Simulation summary

| Crystal | Space group | Case | lab value | Functional | Remark | VBM depth below vacuum [eV] |
|---|---|---|---|---|---|---|
| GaInBa2O5(110) surface | Imma | outermost layer half a layer of InO, subsurface Ba, from the bulk band edges | - | DFT (r2SCAN) | - | 4.22 |
| ZnBaCl4(001) surface | Pbcn | 10.2-Å-thick slab | - | DFT-PBEsol | - | 7.72 |
| Ba3Ir2O9 | R-3m | (0001) surface | - | DFT (r2SCAN) | - | 4.24 |
| AgScTe2(11-20) surface | P-3m1 | 10.4-Å-thick slab | - | r2SCAN+D3(BJ)-ATM | - | 5.31 |
| W2Se3Te | - | sheet | - | mBEEF | doubtful | 5.35 |
| CdMgTe2(100) surface | P-4m2 | outermost layer MgTe, subsurface CdTe, from the bulk band edges | - | hybrid DFT (HSE06) | - | 5.98 |
| PdBaF4(100) surface | I4/mcm | outermost layer 2 F, subsurface BaPd, from the bulk band edges | - | hybrid DFT (HSE06) | - | 7.26 |
| ZrCaO3(10-11) surface | R-3c | outermost layer O, subsurface Zr, from the bulk band edges | - | DFT (r2SCAN) | - | 6.91 |
| type-I clathrate Si(100) surface | Pm-3n | outermost layer half a layer of Si, subsurface 2 Si, from the bulk band edges | Si (diamond, Fd-3m): surface ionisation energy 5.3 eV (single crystal, (100) face, clean 2x1 reconstructed surface) | hybrid DFT (HSE06) | - | 5.82 |
| V3Ga2MgO8(001) surface | C2/m | outermost layer half a layer of Mg, subsurface Ga, from the bulk band edges | - | hybrid DFT (HSE06) | - | 4.44 |
| MoInO4(100) surface | Cmmm | outermost layer O, subsurface InMoO2, from the bulk band edges | - | hybrid DFT (HSE06) | - | 7.04 |
| Sn2SrSe3(110) surface | Pmc21 | 11.3-Å-thick slab | - | hybrid DFT (HSE06) | - | 4.42 |